Simulation summary

tetragonal CoNiTe2O2 in P4mm, (001) in-plane biaxial strain of +2.4% | PBEsol (remark: without LO-TO splitting) | highest zone-center phonon frequency: 518 cm-1
rammelsbergite (NiAs2) in Pnnm | PBEsol (remark: without LO-TO splitting) | highest zone-center phonon frequency: 297 cm-1
orthorhombic Ru7Ir in Cmm2 | PET-MAD-S 1.6 (machine-learned potential) (remark: without LO-TO splitting) | highest zone-center phonon frequency: 229 cm-1
tetragonal Li6FeCl8 in I4/mmm | r2SCAN+U (remark: without LO-TO splitting) | highest zone-center phonon frequency: 399 cm-1
monoclinic ZrSnO4 in C2/c | r²SCAN (remark: without LO-TO splitting) | highest zone-center phonon frequency: 728 cm-1
trigonal Hf2Ti3N4 in P-3m1 | PBEsol (remark: without LO-TO splitting) | highest zone-center phonon frequency: 569 cm-1
tetragonal YAgOTe in P4/nmm | r²SCAN (remark: without LO-TO splitting) | highest zone-center phonon frequency: 469 cm-1
NaNbO3 in Pc | r²SCAN (remark: without LO-TO splitting) | highest zone-center phonon frequency: 917 cm-1
ScCrIr6 in P4/mmm | SevenNet-l3i5 (machine-learned potential) (remark: without LO-TO splitting) | highest zone-center phonon frequency: 266 cm-1
InNbTeO5(TeO3) in Pca21 | r²SCAN (remark: without LO-TO splitting) | highest zone-center phonon frequency: 922 cm-1
Sr3AsBi in Pmmn | SevenNet-0 (machine-learned potential) (remark: without LO-TO splitting) | highest zone-center phonon frequency: 134 cm-1
cubic BaFeO3 in Pm-3m, (001) in-plane biaxial strain of -1.5% | PBEsol (remark: without LO-TO splitting) | highest zone-center phonon frequency: 474 cm-1
MnInF5 in C2/c | r2SCAN+U (remark: without LO-TO splitting) | highest zone-center phonon frequency: 580 cm-1
ZrCoAs in F-43m, -2.4% biaxial strain in the (001) plane | r²SCAN (remark: without LO-TO splitting) | highest zone-center phonon frequency: 273 cm-1
orthorhombic ordered HfTa0.5Nb0.5Ge in Immm | PBEsol (remark: without LO-TO splitting) | highest zone-center phonon frequency: 281 cm-1
LaGeBO5 in P31 | r²SCAN (remark: without LO-TO splitting) | highest zone-center phonon frequency: 1101 cm-1
tetragonal YPd2Ge2 in I4/mmm, under uniaxial strain of -0.5% in the [100] direction | PBEsol (remark: without LO-TO splitting) | highest zone-center phonon frequency: 273 cm-1
Rb2TlGaSe6 in Cm, on the lattice of K2TlGaSe6 | PBEsol (remark: without LO-TO splitting) | highest zone-center phonon frequency: 191 cm-1
rhombohedral Sn3SeS5 in R3 | optB88-vdW (remark: without LO-TO splitting) | highest zone-center phonon frequency: 304 cm-1
Ca2MnCrN4 in Pmmn | r2SCAN+U (remark: has imaginary modes; without LO-TO splitting) | highest zone-center phonon frequency: 889 cm-1
cubic Cs2WBr6 in Fm-3m | r2SCAN+U+rVV10 (remark: without LO-TO splitting) | highest zone-center phonon frequency: 209 cm-1
MnCo2Al in Fm-3m | LDA (remark: without LO-TO splitting) | highest zone-center phonon frequency: 366 cm-1
orthorhombic LiFePO4 in Cmcm | r2SCAN+U (remark: without LO-TO splitting) | highest zone-center phonon frequency: 1100 cm-1
monoclinic Ba3NF3 in P2_1/m | PBEsol (remark: without LO-TO splitting) | highest zone-center phonon frequency: 374 cm-1